Ni6 Ti1 W1 (P-6m2) by DFT (r2SCAN) => stiffness coefficient c11 425 GPa, stiffness coefficient c12 171 GPa, stiffness coefficient c13 138 GPa, stiffness coefficient c33 436 GPa, stiffness coefficient c44 76.5 GPa
BiAs5S2Te7 (Cm) by DFT (LDA) (remark: doubtful: it includes the strain energy of another functional's geometry) => heat of formation -0.02 eV/atom
Mg5MnI12 (C2/m) by r2SCAN+U+rVV10 => Vzz at the Mn nucleus -0.022 ×10²¹ V/m², asymmetry parameter of the electric field gradient at Mn 0.13, unsigned quadrupole coupling constant (QCC) of Mn 0.177 MHz, highest Mn NQR frequency 0.053 MHz
Mo1 Nb1 V2 (Pmma) by DFT (r2SCAN) => unscreened Drude plasma energy 5.80 eV, lowest unscreened intraband plasma energy over electric-field directions 4.16 eV, lowest plasmon energy 10.95 eV, quasi-static Q_LSPR (−ε1/ε2) at 633 nm 0.18, solar absorptance of an opaque sample 33 %, visible light transmittance of a 10 nm film 16 %
BaAuSbTe3 (P21/m), 121Sb Mössbauer spectrum by r2SCAN+rVV10 => δ(Sb) relative to InSb -7.11 mm/s, e²qQ for Sb 2.70 mm/s, Vzz at the Sb nucleus -6.16 ×10²¹ V/m², asymmetry parameter of the electric field gradient at Sb 0.04
P4/nmm BiOI(001) on P21/c NdS2(100) by r2SCAN+rVV10 with HSE06 band edges (remark: 4f levels left out) => VBO (BiOI relative to NdS₂) -1.54 eV, CBO (BiOI relative to NdS₂) -0.544 eV
Cl1 H2 S2 Y1 (P2₁/m) by DFT (PBEsol) => heat of formation -1.22 eV/atom
RbBeP (P63/mmc) by optPBE-vdW (remark: doubtful) => me* 0.37 m_e
C₄H₈F₄MoN₂O₄Zn (P3₁21) by r2SCAN+rVV10 => E_hull 142 meV per atom, cohesive energy 4.52 eV/atom, volumetric mass density 2.69 g/cm^3
Ag2 S3 Se1 Sn1 Sr1 (P1), absolute temperature 300 K by r2SCAN+rVV10 => a-axis lattice thermal conductivity 0.52 W m⁻¹ K⁻¹, lattice thermal conductivity along the b axis 0.53 W m⁻¹ K⁻¹, lattice thermal conductivity along the c axis 0.59 W m⁻¹ K⁻¹
ordered Zr₀.₂Ti₀.₈Co (P4/mmm) by DFT (r2SCAN) => electronic DOS at the Fermi energy 0.55 per eV per atom
Al1 Ir2 Zn1 (P4/mmm), neutral vacancy on the Ir sublattice (VIr), 32-atom supercell by HSE12 => mean density of states in a window of roughly ±0.4 eV centred on EF 0.232 states/eV per atom
W3MoSe2Te6 (P3m1), +2.4% uniaxial strain along [1-100], other dimensions held by r2SCAN+rVV10 => ΔE vs. the undeformed cell 6.295 meV per atom, σ (uniaxial, tension positive) 3.366 GPa
Ag2 Au1 Y3 (P-3m1) by DFT (r2SCAN) => C_abs/V of a small sphere in water (400–700 nm) 33 μm²/μm³, C_abs/V of a small sphere in water (700–1350 nm) 7.0 μm²/μm³
F1 Te1 Tl2 (C2/m) by r2SCAN+rVV10 => heat of formation -1.02 eV/atom
aluminium hydride (Fd-3m), absolute temperature 300 K by DFT (r2SCAN) => upper cut-off frequency enclosing 50% of the integrated spectral thermal conductivity κ(ω) 119 cm-1, upper cut-off frequency enclosing 90% of the integrated spectral thermal conductivity κ(ω) 207 cm-1
La1 O12 Ta4 (Im-3m) by DFT (r2SCAN) => C_abs/V of a small sphere in water (400–700 nm) 0.55 μm²/μm³, C_abs/V of a small sphere in water (700–1350 nm) 2.1 μm²/μm³
Cs1 Fe2 S3 (Cmcm) by r2SCAN+rVV10 => rms vibrational amplitude of S in the a direction at 298 K 0.127 angstrom, root-mean-square displacement of sulfur atoms along b at 298 K 0.146 angstrom, r.m.s. amplitude of thermal vibration of S along the c-axis at T = 298 K 0.107 angstrom
As2 Sc5 (C2/c) by DFT (r2SCAN) => heat of formation -0.91 eV/atom
Al2 Br8 Cs1 Cu1 (P-3) by r2SCAN+rVV10 => in-plane (ab) electron effective mass 0.38 m_e, me* along c 0.36 m_e
strontium orthogermanate (Fddd), p-type carriers by r2SCAN + SOC => maximum power factor per unit relaxation time (PF/τ) at 300 K 17 ×10¹⁰ W/(m K² s), maximum power factor per unit relaxation time (PF/τ) at 600 K 20 ×10¹⁰ W/(m K² s), maximum power factor per unit relaxation time (PF/τ) at 900 K 21 ×10¹⁰ W/(m K² s)
HgCdO2 (R-3m), electrons by HSE06 + SOC => maximum power factor per unit relaxation time (PF/τ) at 300 K 2.6 ×10¹⁰ W/(m K² s), maximum power factor per unit relaxation time (PF/τ) at 600 K 7.4 ×10¹⁰ W/(m K² s), maximum power factor per unit relaxation time (PF/τ) at 900 K 13 ×10¹⁰ W/(m K² s)
Ag1 Ga4 Sc5 (P4/mmm) by DFT (r2SCAN) => ρλ along the worst axis 55.1 ×10⁻¹⁶ Ω m²
amorphous Nb₀.₂₈₅₇O₀.₇₁₄₃, Pb at the Nb position (PbNb), Δμ_Pb = 0 (fcc), Δμ_Nb = 0 (bcc), EF − E_VBM = 0, site average by DFT (r2SCAN) (remark: the same calculation in HSE06 failed its lab check; a learned potential made the glass) => defect formation energy (q = 0) 8.75 eV, defect formation energy (q = -1) 9.24 eV, defect formation energy (q = -2) 11.17 eV, defect formation energy (q = -3) 12.45 eV
CaScHf2Ni2CuSn2Sb2 (R3m) by DFT (r2SCAN) => net magnetization 0.00 μB/atom
Bi1 Mg1 Ni2 (P4/mmm) by r2SCAN+rVV10 => net magnetization 0.00 μB/atom
In1 La1 Pd6 (P4/mmm) by DFT (r2SCAN) => optical dielectric constant (real part, 633 nm) 4.3, imaginary part of the dielectric constant at a wavelength of 633 nm 26
Co2 In2 Pd1 Sc5 (P4/mbm) by DFT (r2SCAN) => maximum spin moment within an atomic sphere 0.75 μ_B, mean spin-splitting energy over the uppermost 1 eV of the occupied bands 0.038 eV, average spin splitting within 1 eV above the conduction band minimum 0.026 eV
Cu2 Gd1 O2 S2 Y1 (P4mm) by DFT (r2SCAN) => heat of formation -2.22 eV/atom
Au4 Sb3 V1 (Cmmm) by r2SCAN+rVV10 => heat of formation -0.05 eV/atom
Y2In3Al3 (Pmmm) by DFT (r2SCAN) => stiffness coefficient c44 43.3 GPa, stiffness coefficient c55 42.5 GPa, stiffness coefficient c66 45.3 GPa
Mn2 Rh1 (Cmcm) by DFT (r2SCAN) => volume dependence of the magnetic moment, ∂ln m/∂ln V 0.65, bulk modulus (K) 133 GPa